First-principles data

Within r2SCAN+rVV10, rhombohedral ZnSnSe₂ [No. 160] is found to have a magnetic moment of 0.00 μB/formula unit.